CsTl₂MnBr₅ (space group I4/mcm) by r2SCAN+U+rVV10 -> principal EFG component V_zz at the Cs site -1.51 ×10²¹ V/m², EFG asymmetry parameter η at the Cs site 0.00, magnitude of C_Q(Cs) 0.125 MHz, highest nuclear quadrupole resonance frequency of cesium 0.027 MHz, principal EFG component V_zz at the Tl site -8.02 ×10²¹ V/m², EFG asymmetry parameter η at the Tl site 0.34